According to r²SCAN+rVV10, a-Si-Al-B-O-N (cation ratio Si:Al:B = 60:25:15, N/(N+O) = 0.42) (remark: a learned potential made the glass) has a mean Born charge (Al) of 2.77 e, a mean Born charge (B) of 2.10 e, a mean Born charge (N) of -2.15 e, a mean Born charge (O) of -1.84 e and a mean Born charge (Si) of 3.19 e.
According to r²SCAN+rVV10, a-InAlGaSiOx (In:Al:Ga:Si = 53:30:11:6) (remark: a learned potential made the glass) has a mean Born charge (Al) of 2.80 e, a mean Born charge (Ga) of 2.92 e, a mean Born charge (In) of 3.22 e, a mean Born charge (O) of -2.01 e and a mean Born charge (Si) of 3.25 e.
According to r²SCAN+rVV10, a-TaGeOx (Ta:Ge = 52:48) (remark: a learned potential made the glass) has a mean Born charge (Ge) of 3.69 e, a mean Born charge (O) of -2.13 e and a mean Born charge (Ta) of 5.80 e.
At the r²SCAN+rVV10 level, a-Al-Hf-Si-O-N (cation ratio Al:Hf:Si = 60:28:12, N/(N+O) = 0.44) (remark: a learned potential made the glass) shows a mean Born charge (Al) of 2.81 e, a mean Born charge (Hf) of 4.47 e, a mean Born charge (N) of -2.58 e, a mean Born charge (O) of -2.22 e and a mean Born charge (Si) of 3.13 e.
At the r²SCAN+rVV10 level, a-Sb–Se (57 at.% Sb and 43 at.% Se) (remark: a learned potential made the glass) shows a mean Born charge (Sb) of 1.91 e and a mean Born charge (Se) of -2.54 e.
According to r²SCAN+rVV10, a-Ga–Ge–Sb–Se (6 at.% Ga, 25 at.% Ge, 14 at.% Sb and 55 at.% Se) (remark: a learned potential made the glass) has a mean Born charge (Ga) of 2.62 e, a mean Born charge (Ge) of 2.19 e, a mean Born charge (Sb) of 2.64 e and a mean Born charge (Se) of -1.95 e.
According to r²SCAN+rVV10, amorphous Ta78Ti17Si5 oxide (remark: a learned potential made the glass) has a mean Born charge (O) of -2.49 e, a mean Born charge (Si) of 4.06 e, a mean Born charge (Ta) of 6.25 e and a mean Born charge (Ti) of 5.14 e.
At the r²SCAN+rVV10 level, a-AlMgOx (Al:Mg = 70:30) (remark: a learned potential made the glass) shows a mean Born charge (Al) of 2.66 e, a mean Born charge (Mg) of 2.01 e and a mean Born charge (O) of -1.83 e.
According to r²SCAN+rVV10, amorphous Zr48La26Si14Ti12 oxide (remark: a learned potential made the glass) has a mean Born charge (La) of 4.28 e, a mean Born charge (O) of -2.43 e, a mean Born charge (Si) of 3.38 e, a mean Born charge (Ti) of 4.63 e and a mean Born charge (Zr) of 4.99 e.
According to r²SCAN+rVV10, a-Si0.415N0.585:H (25.8 at.% H, density 2.3 g/cm³) (remark: a learned potential made the glass) has a mean Born charge (H) of 0.08 e, a mean Born charge (N) of -2.17 e and a mean Born charge (Si) of 2.98 e.
According to r²SCAN+rVV10, amorphous As46Ge21Se33 (remark: a learned potential made the glass) has a mean Born charge (As) of 0.16 e, a mean Born charge (Ge) of 2.06 e and a mean Born charge (Se) of -1.50 e.
According to r²SCAN+rVV10, a-SiHfLaOx (Si:Hf:La = 38:36:26) (remark: a learned potential made the glass) has a mean Born charge (Hf) of 4.71 e, a mean Born charge (La) of 4.13 e, a mean Born charge (O) of -2.16 e and a mean Born charge (Si) of 3.35 e.
According to r²SCAN+rVV10, a-Si-B-O-N (cation ratio Si:B = 80:20, N/(N+O) = 0.5) (remark: a learned potential made the glass) has a mean Born charge (B) of 1.99 e, a mean Born charge (N) of -2.13 e, a mean Born charge (O) of -1.81 e and a mean Born charge (Si) of 3.22 e.
At the r²SCAN+rVV10 level, amorphous indium silicon tin oxide (Si/(In+Si+Sn) = 0.06, Sn/(In+Si+Sn) = 0.06) (remark: a learned potential made the glass) shows a mean Born charge (In) of 3.26 e, a mean Born charge (O) of -2.11 e, a mean Born charge (Si) of 3.31 e and a mean Born charge (Sn) of 3.91 e.